DFT results

According to r2SCAN+rVV10, orthorhombic titanium tin selenide TiSnSe4 (Imm2, no. 44) has a ΔHf of -0.74 eV/atom.
At the LAK level, tetragonal GeP2Pb (I-42d, no. 122) shows a ΔHf of 0.06 eV/atom.
According to DFT (r2SCAN), triclinic C2N7O6Rb (P-1, no. 2) has an elastic tensor component C24 of 0.8 GPa, an elastic tensor component C25 of -1.0 GPa, an elastic tensor component C26 of -0.3 GPa, an elastic tensor component C34 of -1.4 GPa, an elastic tensor component C35 of 0.0 GPa and an elastic tensor component C36 of -1.5 GPa.
At the DFT (r2SCAN) level, monoclinic WMoRh4 intermetallic (C2/m, no. 12) shows an ε1 at 633 nm of -3.1 and an imaginary part of the relative permittivity at 633 nm of 44.